{"compound": "potassium yttrium sulfide KYS₂", "space_group": "R3̄m, no. 166", "method": "r2SCANh", "magnetic moment per formula unit [μB]": 0.00}
{"compound": "cesium lithium titanium sulfide CsLi₃TiS₄", "space_group": "R3m, no. 160", "method": "r2SCANh", "total magnetic moment [μB/formula unit]": 0.00}
{"compound": "TiCoPtCu", "space_group": "Pmmm", "method": "r2SCAN", "magnetic moment per formula unit [μB]": 0.00}
{"compound": "barium tungsten nitride BaWN₃", "space_group": "P2₁/c, no. 14", "method": "r2SCAN", "magnetic moment [μB per formula unit]": 0.00}
{"compound": "tantalum molybdenum nitride Ta₂MoN₅", "space_group": "Pnma, no. 62", "method": "r2SCAN", "net magnetic moment [μB/formula unit]": 0.00}
{"compound": "Fe-Cd-Al compound FeCd₁₅Al₄", "space_group": "R3, no. 146", "method": "PBE", "remark": "another spin order may be lower", "magnetic moment [μB/formula unit]": 1.42}
{"compound": "WMo2O6", "space_group": "I4/m", "method": "r2SCAN+U", "total magnetic moment [μB/formula unit]": 0.00}
{"compound": "bismuth oxybromide (BiOBr)", "space_group": "Pnma, no. 62", "method": "r2SCAN", "net moment [μB per formula unit]": 0.00}
{"compound": "strontium calcium copper nitride SrCaCu₂N₂", "space_group": "P4̄m2, no. 115", "method": "r2SCAN", "magnetic moment per formula unit [μB]": 0.00}
{"compound": "Mo-Al compound Mo₄Al₃", "space_group": "I4/mmm, no. 139", "method": "r2SCAN", "net moment [μB/formula unit]": 0.35}
{"compound": "RbZn2VMoO8", "space_group": "R3", "method": "r2SCAN", "magnetic moment per formula unit [μB]": 0.00}
{"compound": "MgSO4·H2O", "space_group": "C2/c", "method": "r2SCAN", "total spin moment [μB per formula unit]": 0.00}
{"compound": "VMoS₂Se₂", "space_group": "P3m1, no. 156", "method": "HSE06+D3(BJ)", "remark": "another spin order may be lower", "net moment per formula unit [μB]": 1.00}
{"compound": "silver zinc aluminum sulfide AgZn₂AlS₄", "space_group": "I4̄2m, no. 121", "method": "r2SCAN", "magnetic moment [μB/formula unit]": 0.00}
{"compound": "bismuth chromium sulfide BiCrS₃", "space_group": "Cmcm, no. 63", "method": "PBE", "magnetic moment [μB/formula unit]": 0.00}
{"compound": "half-Heusler SnPdHf", "space_group": "F4̄3m, no. 216", "method": "PBEsol", "total magnetic moment per formula unit [μB]": 0.00}
{"compound": "MgAl2S4", "space_group": "Fd-3m", "method": "HSE06", "total magnetic moment per formula unit [μB]": 0.00}
{"compound": "zirconium titanium oxide Zr₃TiO₈", "space_group": "I4̄2m, no. 121", "method": "HSE06", "net moment [μB/formula unit]": 0.00}
{"compound": "scandium tungsten boride ScW₄B", "space_group": "Cmcm, no. 63", "method": "r2SCAN", "total magnetic moment [μB/formula unit]": 0.00}
{"compound": "Co-Pd-Pt compound CoPd₇Pt", "space_group": "Imm2, no. 44", "method": "r2SCAN", "remark": "another spin order may be lower", "total magnetic moment [μB per formula unit]": 4.89}
{"compound": "Zr-Pd compound ZrPd₃", "space_group": "P6₃/mmc, no. 194", "method": "r2SCAN", "net moment per formula unit [μB]": 0.00}
{"compound": "barium cadmium nickel fluoride Ba₈CdNi₇F₃₂", "space_group": "P1, no. 1", "method": "r2SCAN+U", "remark": "the magnetic order is undecided", "total magnetic moment [μB per formula unit]": 2.00}
{"compound": "yavapaiite-type BaHfP₂O₈", "method": "r2SCAN+rVV10", "total spin moment [μB per formula unit]": 0.00}
{"compound": "β-CoCsO₂", "method": "r2SCAN", "net magnetic moment [μB/formula unit]": 0.00}